Computed values

orthorhombic TaVMn in Imma, No. 74 was studied in r2SCAN, where its cell volume per atom equals 14.2 Å³ per atom.